Crystal  Space group  Theory  Result
CaCu₅  F4̄3m, #216  PBE  volume of the conventional unit cell 358.2 Å³; number of formula units Z 4
C15 HfCr₂  -  PBEsol  volume of the conventional unit cell 343.9 Å³; number of atoms in the cell 24
K₄CdNp₃O₁₂  Im3̄m, #229  r2SCAN  volume of the conventional unit cell 614.4 Å³; number of atoms in the cell 40
PtAuSn₄  P4/mmm, #123  r2SCAN  volume of the conventional unit cell (Z = 1) 144.1 Å³; volume per atom 24.02 Å³
HfZrMoAu  P4mm, #99  r2SCAN  volume of the conventional unit cell (Z = 1) 75.85 Å³
Ca₃AsN  Pnma, #62  r2SCAN  volume of the conventional unit cell (Z = 4) 426.6 Å³
Ti2AuCu  P4mm  PBEsol  volume of the conventional unit cell (4 atoms) 60.38 Å³
Rb₃AuO  P6₃/mmc, #194  r2SCAN  volume of the conventional unit cell 334.2 Å³; number of atoms in the cell 10
Nb2WCrN2  P4mm  PET-OMat-S (machine-learned potential)  volume of the conventional unit cell (Z = 1) 72.28 Å³
SrMgSSe  R3m, #160  HSE06  volume of the conventional unit cell (hexagonal axes) 284.2 Å³; number of formula units Z 3
VIr₂Zn  P4/mmm, #123  MACE-MPA-0 (machine-learned potential)  volume of the conventional unit cell (4 atoms) 56.17 Å³; volume per atom 14.04 Å³
HfMoO5  C2/m  PBE  volume of the conventional unit cell (Z = 4) 412.4 Å³
Ti₁₀Ta₅C₁₂  P31m, #157  r2SCAN  volume of the conventional unit cell 306.2 Å³; number of atoms in the cell 27; volume per atom 11.34 Å³
Hf₂MoGa₂  P4/mbm, #127  PBEsol  volume of the conventional unit cell 173.8 Å³; number of formula units Z 2; volume per atom 17.38 Å³
spinel Ag₂WO₄  -  vdW-DF2  volume of the conventional unit cell 903.3 Å³; number of atoms in the cell 56
PuGa₃  Pm3̄m, #221  r2SCAN  volume of the conventional unit cell (Z = 1) 76.06 Å³
K₂Pt₃Ga  R3̄m, #166  rev-vdW-DF2  volume of the conventional unit cell (hexagonal axes, Z = 3) 353.2 Å³; volume per atom 19.62 Å³
Ba2WGaO6  Fm-3m  PET-MAD-S 1.6 (machine-learned potential)  volume of the conventional unit cell (Z = 4) 515.8 Å³; volume per atom 12.90 Å³
DyZnSn  P6₃/mmc, #194  r2SCAN  volume of the conventional unit cell 275.3 Å³; number of formula units Z 4
In₃AlSbP₃  Pmm2, #25  PBEsol  volume of the conventional unit cell 209.1 Å³; number of formula units Z 1; volume per atom 26.14 Å³
BSe  R3̄m, #166  r2SCAN+rVV10  volume of the conventional unit cell (hexagonal axes, Z = 6) 194.9 Å³
In₄N₃Cl₃  Cm, #8  PBEsol  volume of the conventional unit cell 411.8 Å³; number of formula units Z 2
WSiC₂  P3m1, #156  PBEsol  volume of the conventional unit cell 137.5 Å³; number of atoms in the cell 12
ordered Cd₀.₅Hg₀.₅S  Pmm2, #25  PET-OMat-S (machine-learned potential)  volume of the conventional unit cell (12 atoms) 318.7 Å³